| formula | symmetry | method | enthalpy of formation [eV atom⁻¹] |
|---|---|---|---|
| LiAmSiO4 | P21/c | r2SCAN | -3.01 |